When a $\mathrm{H_{i}}$ center in monoclinic dysprosium sesquioxide (C2/m, #12) is calculated with HSE (remark: 4f levels left out), the (+1/−1) charge transition level above the VBM is 3.44 eV and the (+1/−1) charge transition level below the CBM is 2.12 eV.
Measurements on MoS2 (2H, P63/mmc) find an electronic permittivity of 6.25 (single crystal, along c, 298 K, infrared reflectance). We ran r2SCAN+rVV10 and r2SCAN on MoS2 (P-6m2) and found that its frequency of the most intense Raman mode is 385 cm⁻¹, its percent of the area under the Raman spectrum due to the strongest band is 69, its Raman efficiency dS/dΩ of the most intense line is 1700 ×10⁻⁹ per cm per sr, its total Raman scattering efficiency is 2400 ×10⁻⁹ per cm per sr and its average electronic dielectric constant is 10.25.
We ran BEEF-vdW on MnCo$_2$Zn$_3$ (Cmmm, #65) and found that its magnetization M is 0.90 μ_B/atom.
When Sc$_2$Co$_5$SnB$_2$ (P4/mbm, #127) is calculated with r²SCAN, the product of resistivity and electron mean free path along the least favourable axis is 37.6 ×10⁻¹⁶ Ω m² and the transport spin polarization P$_t$ is 55 %.
When a FeZn(001) slab (P4/nmm, #129) is calculated with r²SCAN, the work function φ is 4.10 eV.
We ran r2SCAN with HSE06 band edges on a $\mathrm{Ni_{Li}}$ center in wurtz-stannite Li$_2$CdSiS$_4$ (remark: further charges may be stable) and found that its 300 K emission peak width (FWHM) for capture of a CBM electron by the +1 charge state is 0.35 eV.
When Ca$_2$AgAu$_3$Al$_4$ (P$\bar{4}$m2, #115) is calculated with r²SCAN, the spectral width of the hyperbolic regime is 0.00 eV and the average interband ε₂ between 800 and 2500 nm is 45.
We ran r2SCAN+rVV10 on TlGeCl$_3$ (P2$_1$/m, #11) and found that its n(Tl 6s) per atom summed over filled states is 2.0, its occupied Tl 6s band centre relative to the VBM is -3.21 eV, its n(Tl 6p) per atom summed over filled states is 0.7, its n(Ge 4s) per atom summed over filled states is 1.8, its occupied Ge 4s band centre relative to the VBM is -5.59 eV and its n(Ge 4p) per atom summed over filled states is 1.7.
We ran r²SCAN on YCo$_2$Ge$_2$ (I4/mmm, #139) and found that its rms vibrational amplitude of yttrium along a single axis at T = 0 K is 0.039 Å, its rms vibrational amplitude of cobalt along a single axis at T = 0 K is 0.040 Å and its rms vibrational amplitude of germanium along a single axis at T = 0 K is 0.038 Å.
When Rb$_6$Au$_5$Cl (C2/m, #12) is calculated with r²SCAN, the Rb–Cl nearest-neighbor distance is 3.34 Å and the Rb–Au nearest-neighbor distance is 3.44 Å.
We ran r2SCAN+U on YMn3(BO3)4 (R3) (at 600 K) and found that its phononic part of the thermal conductivity for heat flow along the crystallographic a axis is 2.5 W m⁻¹ K⁻¹, its b-direction phonon thermal conductivity k$_{ph}$ is 2.5 W m⁻¹ K⁻¹ and its κ$_{ph}$ ∥ c is 2.4 W m⁻¹ K⁻¹.
We ran r²SCAN on a MgZnSe$_2$(110) slab (I$\bar{4}$2d, #122) and found that its E$_{surf}$ is 0.48 J m-2.
When CeZn$_2$ (Imma, #74) is calculated with r²SCAN, the product of resistivity and electron mean free path along the least favourable axis is 20.0 ×10⁻¹⁶ Ω m².
When SrLaAlO$_4$ (lanthanum strontium aluminate) (I4mm, #107) is calculated with r²SCAN, the rms displacement of O along c at 298 K is 0.075 Å and the 298 K rms displacement ⟨u_⊥c²⟩^(1/2) of oxygen atoms is 0.077 Å.
When Te$_4$O$_9$ (R$\bar{3}$, #148) (at 300 K) is calculated with r2SCAN+rVV10, the median free path ℓ of the phonons that carry heat is 40 nm, the κ-weighted median phonon speed is 2.2 km s⁻¹ and the median lifetime of the phonons responsible for heat conduction is 14 ps.
When VAu (P4/mmm, #123) (+3% uniaxial strain along [001]) is calculated with GGA-PBEsol, the cell volume per atom is 15.0 A^3/atom.